Computed values

1. CuCoBr<sub>4</sub> (I-4, #82): r²SCAN+U+rVV10 magnetic moment 0.33 μB per atom
2. Co<sub>21</sub>In<sub>2</sub>B<sub>6</sub> (Fm-3m, #225): r2SCAN magnetic moment 0.99 μB per atom
3. Sr<sub>2</sub>Cu<sub>6</sub>As<sub>5</sub> (I4/mmm, #139): r2SCAN magnetic moment 0.00 μB per atom
4. zircon-type YbVO<sub>4</sub>: revPBE+D3 magnetic moment 0.17 μB per atom
5. MgAuSb (I-4c2, #120): r2SCAN magnetic moment 0.00 μB per atom
6. FrCuCoS<sub>2</sub> (I-4m2, #119): r2SCAN magnetic moment 0.00 μB per atom
7. Tl<sub>3</sub>Np<sub>3</sub>GeS<sub>8</sub> (R-3m, #166): r²SCAN+rVV10 magnetic moment 0.67 μB per atom
8. TiMn<sub>4</sub>Co<sub>10</sub>Ga<sub>5</sub> (R-3m, #166): r2SCAN magnetic moment 0.00 μB per atom